Computed values

| Crystal | Symmetry | System | Theory | Remark | Result |
|---|---|---|---|---|---|
| BaSc2Se4 | Cmcm | - | r²SCAN+rVV10 | - | energy above hull 38 meV/atom; cohesive energy 5.17 eV/atom; density 5.03 g/cm³ |
| CoF3 | I4/mcm | - | r²SCAN+U | - | electron mass (in the ab plane) 20 m_e |
| HfTaP | Pnma | - | DFT (r2SCAN) | - | theoretical band gap with spin-orbit coupling 0.00 eV |
| B2 FeCo | Pm-3m | dilute Ni solute | DFT (r2SCAN) | it replaces Co | heat of solution at saturation 0.34 eV; change of volume 0.2 Å³ per solute atom; solute moment 1.0 μB |
| Zr6FeAu2 | P-62m | - | DFT (r2SCAN) | - | absorption of a small sphere in water (400 to 700 nm) 15 μm²/μm³; absorption of a small sphere in water (700 to 1350 nm) 5.0 μm²/μm³ |
| Mg2In4Bi3 | P-1 | - | r²SCAN+rVV10 | - | shear modulus 9.9 GPa; Young's modulus 27.3 GPa; Poisson ratio 0.38; density 7.54 g/cm³; hydrostatic bulk modulus 36.5 GPa; universal anisotropy index 2.1 |
| Mo3Rh2Ir3 | Immm | - | DFT (r2SCAN) | - | interband ε2 (3 eV) 29; interband ε2 (5 eV) 9.3 |
| LaIrPdSb2 | P4/nmm | - | DFT (r2SCAN) | - | nearest neighbours (Ir–Sb) 2.60 Å; nearest neighbours (Pd–Sb) 2.71 Å; nearest neighbours (La–Pd) 3.47 Å |
| AgInSnS4 | Imma | - | DD-r²SCANH with spin-orbit coupling | - | theoretical band gap 1.6 eV |
| ScAgSe2 | P-3m1 | - | mBJ | - | theoretical band gap 1.3 eV |
| Ba2Sb2O2Se3 | C2/m | - | HSE06 + spin-orbit coupling | - | undoped conductivity over relaxation time (900 K) 0.0026 ×10¹⁸ per Ω m s |
| CaCO3 | P321 | - | DFT (r2SCAN) | - | hole mass (in the ab plane) 2.8 m_e; hole mass (along c) 9.0 m_e |
| BaMg2Ag4Al | R-3m | - | DFT (r2SCAN) | - | states at the Fermi level 0.53 per eV per atom |
| β-(AlxGa1−x)2O3 (x = 0.625)/β-AlGaO3 interface on β-Al1.25Ga0.75O3(−201) | - | - | a dielectric-dependent hybrid + spin-orbit coupling | - | electron barrier from the first layer into the second -0.219 eV; theoretical first layer's gap 6.704 eV; theoretical second layer's gap 6.386 eV |
| zinc-blende InSb | F-43m | Sb 3d core level, reference: antimony, in space group 166 | DFT (r2SCAN) | - | binding energy from the valence band top 527.48 eV; binding energy shift -0.72 eV; initial state part of the shift -1.01 eV; screening part of the shift 0.29 eV |
| CoCu | R-3m | - | EAM (force field) | - | shear modulus (Hill average) 56.54 GPa; Young's modulus (Hill average) 150.3 GPa; elastic constant C11 252.8 GPa; elastic constant C12 110.8 GPa; elastic constant C13 85.69 GPa; elastic constant C33 254.0 GPa |
| Ba3Mg2Zn4 | C2/m | - | DFT (r2SCAN) | - | resistivity times mean free path along worst axis 64.9 ×10⁻¹⁶ Ω m² |
| Cs2MgNp2S6 | C2/m | - | r²SCAN+rVV10 | - | field gradient Vzz (Cs) -14.2 ×10²¹ V/m²; field gradient's asymmetry (Cs) 0.04; quadrupole coupling size (Cs) 1.18 MHz; highest NQR line (Cs) 0.253 MHz; field gradient Vzz (Mg) -0.25 ×10²¹ V/m²; field gradient's asymmetry (Mg) 0.86 |
| Fe2NiPt8 | C2/m | - | DFT (r2SCAN) | - | plasma frequency 3.74 eV; rms Fermi velocity 3.35 ×10⁵ m/s; resistivity times mean free path 14.6 ×10⁻¹⁶ Ω m²; lowest plasma frequency 3.41 eV; highest plasma frequency 3.96 eV; resistivity times mean free path along best axis 12.8 ×10⁻¹⁶ Ω m² |
| alpha-WP2 | - | - | optB88-vdW | - | density of states within about 0.4 eV of the Fermi level 0.335 states/eV per atom |
| Y2SiO5 | Pnma | holes | HSE06 + spin-orbit coupling | - | Seebeck coefficient at 600 K (doping 1e+18 per cm³) 801 μV/K; Seebeck coefficient at 600 K (doping 1e+19 per cm³) 603 μV/K; Seebeck coefficient at 600 K (doping 1e+20 per cm³) 404 μV/K; Seebeck coefficient at 600 K (doping 1e+21 per cm³) 203 μV/K |
| KCr3S5 | C2/m | neutral Cr vacancy defect (site 4 of 4), 36-atom cell, from the pure elements | DFT (r2SCAN) | not the ground state | formation energy 4.5 eV |
| TcRh6Sn | P4/mmm | - | DFT (r2SCAN) | - | unscreened plasma energy of free electrons 4.83 eV; least unscreened plasma energy over polarisations 3.55 eV; plasmonic quality −ε1/ε2 at 633 nm 0.49; sunlight absorbed by an opaque piece 27 %; daylight through a 10 nm film 9 %; width of hyperbolic range 0.00 eV |
| YMgZn | Pnma | - | DFT (r2SCAN) | - | shear modulus 31.6 GPa; Young's modulus 80.2 GPa; Poisson ratio 0.27; density 4.45 g/cm³; hydrostatic bulk modulus 57.5 GPa; universal anisotropy index 0.56 |
| ScRu5Ga6 | Immm | - | DFT (r2SCAN) | - | formation energy -0.4 eV/atom |
| La2Ir3ZnAl4 | P-4m2 | - | DFT (r2SCAN) | - | electrons per atom (filled shells, Zn 3d) 9.9; band centre from the Fermi level (filled shells, Zn 3d) -7.68 eV; electrons per atom (filled shells, Al 3p) 2.2; band centre from the Fermi level (filled shells, Al 3p) -3.34 eV |
| Mn2NiAl | I-4m2 | - | DFT (r2SCAN) | - | states at the Fermi level per eV per atom of its element (Mn 3d) 0.35; states at the Fermi level per eV per atom of its element (Ni 3d) 0.40; states at the Fermi level per eV per atom of its element (Al 3p) 0.18 |
| V2CrIr9 | P4/mmm | - | r²SCAN + spin-orbit coupling | - | orbital moments (spins along c, Cr) 0.062 μB; orbital moments (spins along a, Cr) 0.042 μB |
| SrCaSi | P4/nmm | - | DFT (r2SCAN) | - | mean Bader charge (Sr) 1.32 e; mean Bader charge (Ca) 1.27 e; mean Bader charge (Si) -2.59 e |
| Li2NiSi | F-43m | spin-orbit: if heavy | phonons alone in r²SCAN, at 300 K | - | phonon-limited resistivity at 300 K 7.84 μΩ cm; mean free path of electrons at 300 K in r2SCAN, with any correction for spin-orbit coupling 10.0 nm |
| Rb2Ba2O3 | C2/m | - | hybrid DFT (HSE06) | - | theoretical band gap 2.0 eV |
| Ti2Ir2In | P4/mbm | - | DFT (r2SCAN) | - | electrons per atom (filled shells, In 5p) 2.4; band centre from the Fermi level (filled shells, In 5p) -3.49 eV |